Simulation summary

ZrPt3Al2 (P63/mmc) by DFT-r2SCAN → rigidity modulus 75.0 GPa, Young's modulus (Y) 199 GPa, Poisson's ratio σ 0.32, crystal density 12.5 g cm⁻³, bulk modulus B 188 GPa, universal anisotropy index A^U 0.15
LaY₂Ag₄Sn₄ (#71) by DFT-r2SCAN → main component Vzz of the EFG tensor at La 3.63 ×10²¹ V/m², EFG asymmetry (La) 0.47, magnitude of CQ(La) 18.1 MHz, highest La NQR frequency 3.79 MHz, main component Vzz of the EFG tensor at Y 2.90 ×10²¹ V/m², EFG asymmetry (Y) 0.05
calcite-type gallium orthoborate(101̄1) surface, top layer a half-occupied layer of BO, then O, from the bulk band edges by DFT-HSE06 → surface IP 9.13 eV
Tl₃CrSe₃ (#11) by r²SCAN+rVV10 → cell volume per atom 26.5 Å³ per atom
iridium sesquisulfide (#60), O atom occupying a S lattice site (OS), growth environment most conducive to this defect, lattice site 4c (0, 0.55, 0.25) by r²SCAN with HSE06 band edges → defect formation enthalpy with the Fermi energy at midgap 0.83 eV
Rb₂TlCaBr₅ (#123) by r²SCAN+rVV10 → E above hull 89 meV/atom, cohesive energy 3.32 eV/atom, crystal density 3.81 g cm⁻³, formation energy with SOC -1.778 eV/atom
PdIr₂F₉ (#150) by DFT-r2SCAN → bulk modulus B 37 GPa
CsBiGeS₄(100) surface (#14), top layer BiS₂, then S, from the bulk band edges by DFT-HSE06 → surface IP 6.00 eV
LaMg₂PtGe (#107) by DFT-r2SCAN → colour parameter L* 80, colour parameter a* 5, b* (CIELAB color) 4, CIE 1976 a,b chroma 6
BaNb₂O₃(PO₄)₂ (#166) by DFT-r2SCAN → in-plane electron effective mass m*ab 0.73 m_0, electron effective mass along [001] 21 m_0
Y₂Ag₃BiSe₆ (#12) by DFT-r2SCAN → hole mass along the b-axis 0.20 m_0, hole eff. mass (2° from c) 0.24 m_0, hole effective mass at 2 degrees from the direction perpendicular to the bc plane 12 m_0
lithium zinc orthogermanate (#31) by DFT-r2SCAN → Zn 3d electron count per atom (filled states) 9.9, VBM-referenced center of mass of the occupied Zn 3d partial DOS -3.74 eV, Ge 4s electron count per atom (filled states) 0.5, VBM-referenced center of mass of the occupied Ge 4s partial DOS -6.48 eV, Ge 4p electron count per atom (filled states) 1.0, VBM-referenced center of mass of the occupied Ge 4p partial DOS -3.56 eV
BaPdS₂ (#63), interstitial Pd (Pdᵢ), under the most favorable growth conditions for the defect by r²SCAN+rVV10 with HSE06 band edges (remark: further charges may be stable) → defect formation enthalpy with the Fermi energy at midgap 0.86 eV
Mg2Y2CuAu3 (I4mm) by DFT-HSE06 → softest optical mode frequency at q = 0 (negative if unstable) 37.40 1/cm
Pa₃ZrN₄ (#65) by DFT-r2SCAN → crystal density 12.20 g cm⁻³, formation energy ΔEcp relative to the most competing phases 17 meV/atom, cohesive energy 7.31 eV/atom, density of states at the Fermi level 0.48 per eV per atom
Sr₂Hf₃O₈ (#12), Cl atom occupying an O lattice site (ClO), 4i, frac. coords. 0.4 0 0.54, growth conditions minimizing the defect's E_form by r²SCAN with HSE06 band edges (remark: further charges may be stable) → defect formation energy ΔHD,q (q = +1, EF = EV) -3.38 eV, defect formation energy ΔHD,q (q = 0, EF = EV) 1.76 eV, defect formation energy ΔHD,q (q = -1, EF = EV) 8.03 eV